Calculated properties

| crystal | symmetry | functional | remark | result |
|---|---|---|---|---|
| AuGaSTe | R3m, No. 160 | CHGNet 0.3.0 (machine-learned potential) | - | volume of the unit cell (hexagonal axes, Z = 3) 316.6 Å³ |
| Zn3(AsO4)2 | R-3m | r2SCAN | - | volume of the unit cell (hexagonal axes, Z = 3) 420.8 Å³ |
| Ca3Ag4Si3 | P4/mmm | r2SCAN | - | volume of the unit cell (Z = 1) 221.0 Å³ |
| Au₂LiP₂Yb | P3̄m1, No. 164 | r2SCAN | - | volume of the unit cell (6 atoms) 111.2 Å³ |
| Al₂Mo₃W₃ | P4̄m2, No. 115 | PET-OMat-S (machine-learned potential) | - | volume of the unit cell (8 atoms) 124.7 Å³ |
| Co₂Sn₅Y₄ | C2/m, No. 12 | PBEsol | - | volume of the unit cell (Z = 2) 494.6 Å³; volume per atom 22.48 Å³ |
| AgAl₃FeMn | I4/mmm, No. 139 | HSE06 | doubtful | volume of the unit cell (Z = 4) 353.2 Å³; volume per atom 14.72 Å³ |
| body-centered cubic Nb | - | PET-MAD-S 1.6 (machine-learned potential) | - | volume of the unit cell (2 atoms) 36.45 Å³ |